DFT results

According to vdW-DF3-opt1, ordered P2Se0.25S0.75 in P1 (remark: doubtful: it includes the strain energy of another functional's geometry) has a heat of formation of -0.05 eV/atom.
According to HSE, Bi2MgS4 in R-3m has a calculated minimum direct energy gap of 1.76 eV, a calculated E_gap with SO coupling of 1.07 eV and a calculated direct band gap with SOC of 1.07 eV.
At the r²SCAN level, KNb13O33 (potassium niobium oxide) in C2/m shows an energy above the convex hull of 4 meV atom⁻¹, a cohesive energy of 6.67 eV/atom and a mass density of 4.41 g/cm^3.
According to r²SCAN, Rb5OsO6 (rubidium osmium oxide) in C2/m has a hole mass along an axis tilted 4° from [101] of 6.6 m0, a hole mass along an axis tilted 2° from [10−1] of 12 m0 and a m*_h,b of 17 m0.